DFT results

NbRu2Y (Fm-3m, #225) by DFT-r2SCAN → Re εr at 633 nm wavelength 0.99, dielectric loss factor ε″ at 633 nm wavelength 23
MoRuRhPt (Pmmm) by DFT-r2SCAN → EFG Vzz (Rh) 1.94 ×10²¹ V/m²
AgBaIn2 (R-3m, #166) by DFT-r2SCAN → Ba 5p electron count per atom (filled states) 6.0, DOS-weighted average of E − EF over occupied Ba 5p states -13.90 eV, Ag 4d electron count per atom (filled states) 9.8, DOS-weighted average of E − EF over occupied Ag 4d states -4.91 eV, In 5s electron count per atom (filled states) 1.4, DOS-weighted average of E − EF over occupied In 5s states -5.04 eV
Cs2PbTe2 (Ibam, #72), -2.4% (001) biaxial strain by PET-MAD-S 1.6 (machine-learned potential) → cell volume per atom 49.4 Å³ per atom
LiMoO3 (R3c, #161) by DFT-r2SCAN → cell volume per atom 10.2 Å³ per atom
ordered ScGa0.2Al0.8 (P4/mmm, #123) by DFT-r2SCAN → Re εr at 633 nm wavelength -1.1, dielectric loss factor ε″ at 633 nm wavelength 31
K2CrH2F8 (P21/c) by r2SCAN+U → local magnetic moment on Cr 1.62 μB
Hf5N4 (I4/m, #87), (100) surface plane, 14.2-Å-thick slab by DFT-r2SCAN → surface energy σ 2.27 J/m²
CaAl2O4 (monocalcium aluminate) (P21/m, #11), Ca_Al center, Wyckoff 2e, x = 0.35, y = 0.25, z = 0.87 by r2SCAN with HSE06 band edges (remark: further charges may be stable) → number of unpaired spins in charge state 0 1, number of unpaired spins in charge state -1 0.00
Cu2In2Pd (R-3m, #166) by DFT-r2SCAN → cell volume per atom 16.2 Å³ per atom
hexagonal YSi2(10-10) deposited on cubic NaCl(100) by r2SCAN+rVV10 (remark: this method failed a lab check: work of separation) → work of separation 0.292 J/m²
AlLaO6Te (P-31c, #163) by DFT-r2SCAN → electron band mass 0.76 m0